tetragonal Si1 Ta2 [I4/mcm, no. 140] / PBEsol / unit cell volume 190.4 Å³ / number of atoms in the cell 12
In5AsSb4 [I-4] / PBEsol / unit cell volume 664.9 Å³ / number of atoms in the cell 20
cubic Li2S / vdW-DF-cx / unit cell volume (12 atoms) 185.9 Å³
trigonal Pb1 S2 Zn1 [P3m1, no. 156] / PBE / unit cell volume (4 atoms) 107.6 Å³ / volume per atom 26.90 Å³
monoclinic ordered Hf0.5Ti0.5O2 [Pc, no. 7] / PBE / unit cell volume 132.1 Å³ / number of atoms in the cell 12
monoclinic C2 Mo1 N4 Ta4 W1 [Cm, no. 8] / PET-MAD-S 1.6 (machine-learned potential) / unit cell volume 272.9 Å³ / number of formula units Z 2
TaSbSe5 [I4mm] / PBE / unit cell volume 682.6 Å³ / number of formula units Z 2
trigonal N3 Nb1 Ti1 V1 [P3m1, no. 156] / PBE / unit cell volume (6 atoms) 58.87 Å³
Mg2Cu3S4Te [R3m] / r2SCAN / unit cell volume (hexagonal axes) 627.9 Å³ / number of atoms in the cell 30 / volume per atom 20.93 Å³
cubic Hg1 Ni1 [Pm-3m, no. 221] / MACE-MPA-0 (machine-learned potential) / unit cell volume 31.48 Å³ / number of atoms in the cell 2
orthorhombic Al1 Cu1 S2 [Pmn21, no. 31] / B1WC / unit cell volume (8 atoms) 145.4 Å³
trigonal Ba1 O8 Ti1 V2 [P-3m1, no. 164] / SevenNet-0 (machine-learned potential) / unit cell volume (12 atoms) 196.4 Å³
cubic Ga1 Ir1 Nb1 [F-43m, no. 216] / r2SCAN / unit cell volume 217.0 Å³ / number of atoms in the cell 12
trigonal Al1 As1 B1 N1 [P3m1, no. 156] / rVV10 / unit cell volume 112.1 Å³ / number of formula units Z 2
Pb2TiSnO6 [Fm-3m] / AM05 / unit cell volume (Z = 4) 520.6 Å³
tetragonal ordered SrZr0.5Ti0.5O3 [P4mm, no. 99] / SevenNet-0 (machine-learned potential) / unit cell volume 137.8 Å³ / number of atoms in the cell 10
tetragonal Ag5 Bi1 F8 [I-4m2, no. 119] / r2SCAN / unit cell volume 415.0 Å³ / number of atoms in the cell 28
tetragonal B2 Ba1 Ir1 Ru1 [I-4m2, no. 119] / r2SCAN / unit cell volume (Z = 2) 180.1 Å³ / volume per atom 18.01 Å³
2H-NbSe2 [P63/mmc] / rVV10 / unit cell volume 138.2 Å³ / number of formula units Z 2
hexagonal Li1 Sc1 Tl1 [P63/mmc, no. 194] / r2SCAN / unit cell volume (6 atoms) 123.5 Å³
orthorhombic N2 Nb1 Ta1 [Imm2, no. 44] / PET-OMAD-S (machine-learned potential) / unit cell volume 85.21 Å³ / number of formula units Z 2 / volume per atom 10.65 Å³
hexagonal P1 Pt1 Sr1 [P63/mmc, no. 194] / r2SCAN / unit cell volume 131.9 Å³ / number of atoms in the cell 6
In3AsSb2 [I-4m2] / rSCAN / unit cell volume 395.6 Å³ / number of formula units Z 2 / volume per atom 32.97 Å³
tetragonal SrC2 [I4/mmm] / PBEsol+D3(BJ) / unit cell volume 109.0 Å³ / number of formula units Z 2